When In4AlSb4As [Imm2, no. 44] is calculated with GGA-PBEsol, the unit cell volume is 640.7 Å³, the number of atoms in the cell is 20 and the volume per atom is 32.04 Å³.
When SrCuAgGeS3Se [P1, no. 1] is calculated with PET-OMat-S (machine-learned potential), the unit cell volume is 184.3 Å³ and the number of formula units Z is 1.
When LiAg3 [Pm-3m] is calculated with GGA-PBEsol, the conventional cell volume is 63.78 Å³ and the number of atoms in the cell is 4.
When MnP-type VS is calculated with GGA-PBEsol, the cell volume V is 104.1 Å³, the number of formula units Z is 4 and the volume per atom is 13.01 Å³.
We ran r²SCAN on GeSi2 [P-3m1, no. 164] and found that its unit cell volume (Z = 2) is 125.3 Å³ and its volume per atom is 20.88 Å³.
We ran r2SCAN-L on MgHgSe2 [R3m, no. 160] and found that its unit cell volume (hexagonal axes) is 337.0 Å³ and its number of atoms in the cell is 12.
We ran GGA-PBEsol on CrVO4-type TiSiO4 and found that its unit cell volume is 262.2 Å³ and its number of atoms in the cell is 24.
We ran PET-MAD-S 1.6 (machine-learned potential) on ZrGe3Si2N8 [Pm] and found that its unit-cell volume is 174.1 Å³ and its number of formula units Z is 1.
We ran r2SCAN+SOC on BaAuGe3 [I4mm, no. 107] and found that its unit cell volume is 226.3 Å³, its number of atoms in the cell is 10 and its volume per atom is 22.63 Å³.
When ThCr2Si2-type BaRh2As2 is calculated with DFT-LDA, the conventional cell volume is 202.3 Å³, the number of atoms in the cell is 10 and the volume per atom is 20.23 Å³.
When GeSi2C2 [R3m, no. 160] is calculated with GGA-PBEsol, the conventional cell volume (hexagonal axes) is 371.1 Å³ and the number of atoms in the cell is 30.
When MgRh2NiC [P4/mmm, no. 123] is calculated with OFR2, the unit-cell volume is 61.28 Å³ and the number of formula units Z is 1.
When In4GaAlAs6 [Cm, no. 8] is calculated with r²SCAN, the unit-cell volume (24 atoms) is 635.6 Å³ and the volume per atom is 26.48 Å³.
When Ba2Sb2O7 [Imma, no. 74] is calculated with SevenNet-l3i5 (machine-learned potential), the volume of the conventional unit cell is 677.6 Å³ and the number of atoms in the cell is 44.
We ran MACE-MPA-0 (machine-learned potential) on Sr2PbHfO6 [Pmm2] and found that its conventional cell volume is 150.8 Å³, its number of formula units Z is 1 and its volume per atom is 15.08 Å³.
When Li2HgZn [Fm-3m, no. 225] is calculated with r2SCAN+rVV10, the cell volume is 249.6 Å³ and the number of formula units Z is 4.